First-principles data

Compound	Symmetry	System	Functional	Result
LaSc5Zn6	Immm	-	r2SCAN	ρλ figure of merit along the worst transport axis 21.0 ×10⁻¹⁶ Ω m²; spin polarization of the current -22 %
NiPd2Zn5	I4/mmm	-	r2SCAN	reflectance at 450 nm 52 %; reflectance at 550 nm 56 %; reflectance at 633 nm 59 %; reflectance at 650 nm 62 %
β-K2Hg3Ge2S8	-	conduction-band electrons	r²SCAN+SOC	thermoelectric power (TEP) at 600 K with doping of 1e+18 per cubic centimetre -479 uV/K; thermoelectric power (TEP) at 600 K with doping of 1e+19 per cubic centimetre -284 uV/K; thermoelectric power (TEP) at 600 K with doping of 1e+20 per cubic centimetre -115 uV/K
K3GdSi2O7	P6_3/mcm	-	r2SCAN	number of electrons in occupied 3p states per Si atom 0.9; DOS-weighted average of E − E_VBM over occupied Si 3p states -3.66 eV; number of electrons in occupied 2p states per O atom 5.1; DOS-weighted average of E − E_VBM over occupied O 2p states -2.10 eV